First-principles data

Crystal, Space group, Functional, Result
CsRb2TaTe4, I-42m, r2SCAN+D3(BJ), unit-cell volume (Z = 2) 699.6 Å³
Cu2CoAl, P3m1, PET-OMat-S (machine-learned potential), unit-cell volume (Z = 1) 49.01 Å³; volume per atom 12.25 Å³
CsAlC2S3O3, P1, SevenNet-0 (machine-learned potential), unit-cell volume 199.2 Å³; number of formula units Z 1; volume per atom 19.92 Å³
In, Im-3m, GGA-PBE, unit-cell volume 55.49 Å³; number of atoms in the cell 2
TiNb2Mo5, I4/mmm, GGA-PBEsol, unit-cell volume 252.2 Å³; number of atoms in the cell 16
Mg3Sc2Co2, C2/m, MACE-MPA-0 (machine-learned potential), unit-cell volume (14 atoms) 263.4 Å³; volume per atom 18.81 Å³
B2 TiZn, Pm-3m, PET-MAD-S 1.6 (machine-learned potential), unit-cell volume 30.63 Å³; number of formula units Z 1
copper zinc tin sulfide, I-4, r²SCAN, unit-cell volume 317.0 Å³; number of formula units Z 2
Mg3IrO6, Ia-3, r²SCAN, unit-cell volume 852.8 Å³; number of formula units Z 8
potassium sodium hexafluorosilicate, P4/nmm, r²SCAN, unit-cell volume (18 atoms) 258.5 Å³
NbInF3, Pm-3m, PET-MAD-S 1.6 (machine-learned potential), unit-cell volume 82.08 Å³; number of atoms in the cell 5; volume per atom 16.42 Å³
C2H8I3N, Pccn, r2SCAN+rVV10, unit-cell volume (56 atoms) 882.0 Å³
CaZr3O, Cmcm, r²SCAN, unit-cell volume (20 atoms) 459.0 Å³
MoAlSi, P3112, r²SCAN, unit-cell volume (Z = 3) 127.7 Å³
MoNiAl, Imma, r2SCAN+rVV10, unit-cell volume 154.5 Å³; number of formula units Z 4
beryllium carbonate, C222_1, r2SCAN0, unit-cell volume (20 atoms) 188.2 Å³
Ag3BiS2Te2, C2, mBEEF, unit-cell volume (16 atoms) 466.9 Å³
KBrF2, R-3m, r²SCAN, unit-cell volume (hexagonal axes) 285.2 Å³; number of formula units Z 3
bismuth(III) telluride, R-3m, r2SCAN+rVV10, unit-cell volume (hexagonal axes) 524.3 Å³; number of atoms in the cell 15; volume per atom 34.96 Å³
BaSrAgAu, F-43m, r²SCAN, unit-cell volume (16 atoms) 491.2 Å³
platinum silicide, F-43m, GGA-PBE, unit-cell volume 160.0 Å³; number of atoms in the cell 8
NaP4N7, C2/c, r²SCAN, unit-cell volume 528.0 Å³; number of formula units Z 4
LaCeBr6, Amm2, r2SCAN+rVV10, unit-cell volume (Z = 2) 487.0 Å³
silver bismuthate, C2/m, r²SCAN, unit-cell volume (20 atoms) 305.9 Å³; volume per atom 15.30 Å³